| compound | space group | theory | vibrational entropy S$_{vib}$ at T = 50 K [J/(mol K)] | vibrational entropy S$_{vib}$ at T = 100 K [J/(mol K)] | vibrational entropy S$_{vib}$ at T = 200 K [J/(mol K)] | vibrational entropy S$_{vib}$ at T = 298 K [J/(mol K)] | vibrational entropy S$_{vib}$ at T = 600 K [J/(mol K)] | vibrational entropy S$_{vib}$ at T = 1000 K [J/(mol K)] |
|---|---|---|---|---|---|---|---|---|
| CuIn$_5$Te$_8$ | P-42m | r²SCAN+rVV10 | 133 | 294 | 507 | 641 | 881 | 1058 |
| KCrSnS$_4$ | Pm | r2SCAN | 20.3 | 62.3 | 144.2 | 204.4 | 319.9 | 408.1 |
| YCoGe | Pnma | r2SCAN | 7.2 | 30.6 | 71.4 | 99.0 | 149.7 | 187.8 |
| CaTa$_2$O$_6$ (calcium metatantalate) | P4$_2$/mnm | r2SCAN | 14.4 | 46.8 | 117.9 | 180.0 | 314.1 | 423.0 |
| TlNbOBr4 | C2 | r²SCAN+rVV10 | 63.7 | 135.8 | 233.1 | 296.1 | 413.0 | 500.5 |
| Na$_4$GeO$_4$ (sodium orthogermanate) | P-1 | r2SCAN | 10.8 | 49.5 | 133.2 | 200.7 | 340.2 | 450.9 |
| olivine-type magnesium thioaluminate (MgAl2S4) | - | r2SCAN | 7.0 | 35.7 | 105.0 | 160.3 | 272.3 | 359.8 |
| Ag$_2$MgGeO$_4$ | I-4 | r2SCAN | 38.4 | 84.8 | 159.2 | 217.6 | 338.4 | 436.0 |